When V3N2 [R-3c, no. 167] is calculated with r²SCAN, the volume of the conventional unit cell (hexagonal axes) is 291.3 Å³ and the number of formula units Z is 6.
We ran PBEsol on InAgPt2 [P4/mmm, no. 123] and found that its volume of the conventional unit cell (4 atoms) is 65.28 Å³.
When Fe2RbO4 [C2/m, no. 12] is calculated with r2SCAN+U, the volume of the conventional unit cell (Z = 4) is 408.0 Å³.
When MgCdTe2 [P-4m2] is calculated with BLYP, the volume of the conventional unit cell is 301.7 Å³, the number of atoms in the cell is 8 and the volume per atom is 37.71 Å³.
We ran WC on PbBiRu [Fdd2, no. 43] and found that its volume of the conventional unit cell (Z = 16) is 1171 Å³.
When Ga2PdSc3 [P4/mmm, no. 123] is calculated with r²SCAN, the volume of the conventional unit cell (6 atoms) is 110.4 Å³.
When Al2Ir [Fm-3m, no. 225] is calculated with SCAN, the volume of the conventional unit cell (12 atoms) is 197.0 Å³.
When PaFr2Po3 [C2/m, no. 12] is calculated with r2SCAN+rVV10, the volume of the conventional unit cell is 1162 Å³, the number of formula units Z is 4 and the volume per atom is 48.42 Å³.
When ZrBa2Si2O8 [P4bm, no. 100] is calculated with PBE, the volume of the conventional unit cell is 411.8 Å³, the number of atoms in the cell is 26 and the volume per atom is 15.84 Å³.
We ran vdW-DF2 on Mn2CoZnC [P4/mmm] and found that its volume of the conventional unit cell is 59.44 Å³ and its number of formula units Z is 1.
When Pt6PbSb [P4/mmm] is calculated with PBE, the volume of the conventional unit cell (Z = 1) is 138.5 Å³.
When IrCsP [P4/nmm, no. 129] is calculated with r²SCAN, the volume of the conventional unit cell (6 atoms) is 193.4 Å³.
We ran PBEsol on Sr2Ag2Zn [C2/m] and found that its volume of the conventional unit cell (Z = 2) is 259.7 Å³ and its volume per atom is 25.97 Å³.
We ran r²SCAN on In2Ca2S5 [P-3m1, no. 164] and found that its volume of the conventional unit cell is 229.6 Å³, its number of formula units Z is 1 and its volume per atom is 25.51 Å³.
We ran SevenNet-l3i5 (machine-learned potential) on GeSnSe2 [P4/mmm, no. 123] and found that its volume of the conventional unit cell is 102.0 Å³, its number of atoms in the cell is 4 and its volume per atom is 25.51 Å³.
When CoYC [P4_2/mmc, no. 131] is calculated with PBEsol, the volume of the conventional unit cell (6 atoms) is 87.72 Å³.